Calculated properties

| Formula | Space group | Functional | Remark | Formation energy [eV per atom] | experiment |
|---|---|---|---|---|---|
| In2SeY2 | R-3m | PET-OMat-S (machine-learned potential) | - | -0.9 | - |
| La5Nb2O12 | C2/m | MACE-MPA-0 (machine-learned potential) | - | -3.4 | - |
| KLiO5Si2 | P2_1 | hybrid DFT (HSE06) | - | -2.7 | - |
| BaInNi | P6_3/mmc | r2SCAN+rVV10 | - | -0.1 | - |
| Ge2PdSiSr | I4mm | DFT (r2SCAN) | - | -0.5 | - |
| AuBi5Ca8 | I-4 | r2SCAN+rVV10 | - | -1.0 | - |
| AsAu3BaPb4Sr | Pmm2 | hybrid DFT (HSE06) | - | -0.4 | - |
| Ge4SiC5 | R3m | MS1 | doubtful: it includes the strain energy of another functional's geometry | 0.8 | - |
| CsLiSiTe3 | C222_1 | r2SCAN+rVV10 | - | -0.7 | - |
| CsCl-type ruthenium monosilicide | - | hybrid DFT (HSE06) | - | -0.8 | RuSi (phase not stated): formation enthalpy -67 kJ/mol, or -0.347 eV/atom (298 K) |
| AsBGa2P2 | I-4m2 | DFT (r2SCAN) | - | -0.2 | - |
| CaLaP4Ru4 | Cmmm | r2SCAN+SOC | - | -1.1 | - |
| Co2Fe6NiSi3 | Imm2 | DFT (r2SCAN) | - | -0.3 | - |
| AsGa2O8V | P3_221 | r2SCAN+rVV10 | - | -2.0 | - |
| LaS3Sb | P2_1/c | r2SCAN+rVV10 | - | -1.4 | - |
| Cl6K3MgNa | R-3c | r2SCAN+rVV10 | - | -2.3 | - |
| strontium diazenide | P4_2/mnm | DFT (r2SCAN) | - | -0.6 | - |
| Mo4NbW | P-3m1 | hybrid DFT (HSE06) | - | -0.1 | - |
| AuLa4Te3 | Cmmm | DFT (r2SCAN) | - | -1.6 | - |
| Al(NO3)3·6H2O | C2/c | r2SCAN+rVV10 | - | -1.0 | Al(NO3)3(H2O)6 (phase not stated): formation enthalpy -680.89 kcal/mol (298 K) |
| NbRh4Ti5 | P4/mmm | DFT (r2SCAN) | - | -0.7 | - |
| AgKSe4TaTl | I222 | DFT (r2SCAN) | - | -0.8 | - |
| Ag7AuHf2 | Amm2 | DFT (PBEsol) | doubtful: it relaxed to a cell whose proportions differ from the given one's by over 8% | 0.0 | - |
| CoIrSc2 | Fm-3m | MACE-MPA-0 (machine-learned potential) | - | -0.7 | - |